When AlIrBr6 (space group C2) is calculated with r²SCAN+rVV10, the CV at 50 K is 68.0 J/(mol K), the CV at 100 K is 132.0 J/(mol K), the CV at 200 K is 176.0 J/(mol K), the CV at 298 K is 188.0 J/(mol K), the CV at 600 K is 196.8 J/(mol K) and the CV at 1000 K is 198.4 J/(mol K).
When Ti4Nb2In3 (space group C2/m) is calculated with DFT (r2SCAN), the E_above_hull is 74 meV atom⁻¹, the atomization energy per atom is 4.45 eV per atom, the electronic DOS g(EF) is 0.67 per eV per atom, the unrenormalised electronic heat capacity coefficient is 14.13 mJ/(mol K²) and the ρ_calc is 7.06 g/cc.